First-principles data

Compound  Space group  System  Functional  Result
orthorhombic CaLu<sub>2</sub>O<sub>4</sub>  Pnma  lanthanum dopant on a calcium site  the study of a defect in HSE06 (in r2SCAN's lattice)  defect's acceptor level by HSE06, above the valence-band top 5.18 eV; defect's deepest level by HSE06, from the nearer band edge 0.40 eV; La's donor level below the conduction-band bottom, by HSE06 0.40 eV
InAl2N3  P42/mnm  O on N's site  the study of a defect in HSE06 (with r2SCAN's lattice and size correction)  defect's acceptor level by HSE06, above the valence-band top 3.32 eV; defect's deepest level by HSE06, from the nearer band edge 0.08 eV; O's donor level below the conduction-band bottom, by HSE06 0.08 eV